First-principles data

With r2SCAN, we obtain for the (01-18) face of rhombohedral Ga2RhFe4 (R-3m) a surface energy γ of 1.91 J m⁻². With r2SCAN, we obtain for rhombohedral Rb6GeF12 (R-3) a spontaneous magnetization of 0.058 T and a P(EF) of -100 %. With r2SCAN, we obtain for Lu3AlO6 (Cmc21) a single-axis rms displacement u_rms (Lu, 0 K) of 0.029 Å, a single-axis rms displacement u_rms (Al, 0 K) of 0.042 Å and a single-axis rms displacement u_rms (O, 0 K) of 0.053 Å. With r2SCAN, we obtain for rhombohedral RhRb2Te3O12 (R-3m) a ΔE_hull of 0.0 meV/atom, an energy of cohesion of 3.92 eV/atom, a ρ of 5.45 g/cm3 and a formation energy with SOC of -1.249 eV/atom. Calculations on the (101) face of tetragonal Rh2NdB2C (I4/mmm) (terminated by Nd over Rh) with r2SCAN yield a work function φ of 2.75 eV. Calculations on As on the In site in orthorhombic InAsSe3 (Cmc21) (in the growth regime where the defect forms most readily) with r²SCAN+rVV10 with HSE06 band edges (remark: further charges may be stable) yield an energy of formation for net charge 0 with the electron chemical potential at the VBM of 0.26 eV. With r2SCAN, we obtain for tetragonal PtFeW2 (P4/mmm) a 11 component of the elastic stiffness tensor in Voigt notation of 367 GPa, a 12 component of the elastic stiffness tensor in Voigt notation of 283 GPa, a 13 component of the elastic stiffness tensor in Voigt notation of 187 GPa, a 33 component of the elastic stiffness tensor in Voigt notation of 400 GPa, a 44 component of the elastic stiffness tensor in Voigt notation of 160 GPa and a 66 component of the elastic stiffness tensor in Voigt notation of 241 GPa. With r²SCAN+rVV10, we obtain for monoclinic sodium cadmium sulfate (C2/c) a ΔEf of -1.82 eV/atom. With r²SCAN+U, we obtain for ScInW2O8 (P-3m1) a ΔEf of -2.40 eV/atom. With r²SCAN+rVV10, we obtain for CeNpAsO (P21) an average Bader volume of Ce of 21.7 Å^3, an average Bader volume of Np of 27.4 Å^3, an average Bader volume of As of 32.5 Å^3 and an average Bader volume of O of 14.2 Å^3. With r2SCAN, we obtain for orthorhombic Ti3B4 (Immm) a 11 component of the elastic stiffness tensor in Voigt notation of 608 GPa, a 12 component of the elastic stiffness tensor in Voigt notation of 97.0 GPa, a 13 component of the elastic stiffness tensor in Voigt notation of 50.2 GPa, a 22 component of the elastic stiffness tensor in Voigt notation of 436 GPa, a 23 component of the elastic stiffness tensor in Voigt notation of 116 GPa and a 33 component of the elastic stiffness tensor in Voigt notation of 533 GPa. Calculations on tetragonal hafnium monosulfide (I41md) with PBEsol yield a lowest q = 0 optical phonon frequency ν_opt (minus sign if imaginary) of 127.3 cm⁻¹. Calculations on TmBiCl6 (C2) with r²SCAN+rVV10 yield a m*_DOS,h of 6.8 m0, an effective density of states for holes at T = 300 K of 4.5e+20 cm^-3 and a valence-band separation Ev1 − Ev2 of 0.41 eV. Calculations on Cd at the C position in 4H-silicon carbide (Wyckoff position 2b at (1/3, 2/3, 0.44)) with r²SCAN with HSE06 band edges (remark: further charges may be stable) yield a ZPL energy for electron capture by the +2 charge state of 1.59 eV, a relaxation energy for electron capture in charge state +2 of 0.22 eV, an average phonon energy ⟨ħω⟩ for electron trapping at a defect of charge +2 of 78 meV, a lower-bound estimate of the Huang–Rhys parameter S for electron trapping in charge state +2 of 2.7, a classical nonradiative multiphonon (NMP) barrier for electron capture in charge state +2 of 2.18 eV and an Eem (radiative e⁻ capture, initial charge +2) of 1.37 eV. With r2SCAN, we obtain for tetragonal InIr2RhB (P4/mmm) an asymmetry parameter η of the B EFG tensor of 0.00. Calculations on hexagonal Al3Au2NiZr3 (P-62m) with r2SCAN yield a ΔEf of -0.72 eV/atom.